{"compound": "AlFe₇", "space_group": "Fm3̄m, cubic", "method": "DFT (r2SCAN)", "energy above the convex hull [meV atom⁻¹]": 80, "energy of cohesion [eV atom⁻¹]": 4.55, "density of states at the Fermi energy [per eV per atom]": 0.61, "bare Sommerfeld coefficient [mJ/(mol K²)]": 11.52, "density ρ [g/cc]": 7.12}
{"compound": "GaZn₃Sc₃", "space_group": "Imm2, orthorhombic", "method": "DFT (r2SCAN)", "energy above the convex hull [meV atom⁻¹]": 58, "energy of cohesion [eV atom⁻¹]": 3.20, "density of states at the Fermi energy [per eV per atom]": 0.59, "bare Sommerfeld coefficient [mJ/(mol K²)]": 9.80, "density ρ [g/cc]": 5.18}